Calculated properties

tetragonal La-Ag-Zn compound La2AgZn (P4/mmm, no. 123)
functional: r2SCAN meta-GGA
volume of the conventional unit cell (4 atoms): 108.2 Å³
volume per atom: 27.05 Å³

orthorhombic thulium palladium silicide TmPd2Si (Pnma, no. 62)
functional: r2SCAN meta-GGA
unit-cell volume (16 atoms): 272.6 Å³

MgCdCu2O4 (Pm)
functional: PET-OMat-S (machine-learned potential)
conventional cell volume: 102.6 Å³
number of formula units Z: 1

rhombohedral tantalum titanium nitride TaTi2N3 (R32, no. 155)
functional: DFT (PBEsol)
cell volume (hexagonal axes): 178.7 Å³
number of formula units Z: 3

trigonal calcium cadmium indium phosphide CaCd2In2P4 (P-3m1, no. 164)
functional: r2SCAN meta-GGA
unit cell volume (9 atoms): 220.5 Å³

rutile TiO2
functional: BEEF-vdW
unit cell volume (6 atoms): 64.38 Å³

Co2GeS4 (I-42m)
functional: r2SCAN0
remark: doubtful: it relaxed to a cell whose proportions differ from the given one's by over 8%
conventional cell volume: 298.0 Å³
number of formula units Z: 2
volume per atom: 21.28 Å³

orthorhombic scandium indium chromium oxide ScInCrO6 (Fmm2, no. 42)
functional: DFT (PBEsol)
cell volume V: 427.3 Å³
number of atoms in the cell: 36